Computed values

Q: What does r2SCAN shifted to the HSE06 gap give for Sc4Zr3O12 (scandium zirconate) (No. 2)?
A: The RI at 589 nm (60° from the c axis) is 2.07, the refractive index n at 27° from [010] (λ = 589 nm) is 2.10 and the RI at 589 nm (40° from the c axis) is 2.11.

Q: What does r2SCAN+rVV10 shifted to the HSE06 gap give for C12H12N2 (No. 2)?
A: The principal refractive index at 589 nm approximately along b* is 1.66, the refractive index for 589 nm light polarised at an angle of 30° to the a-axis is 1.81 and the RI at 589 nm (30° from the c axis) is 2.04.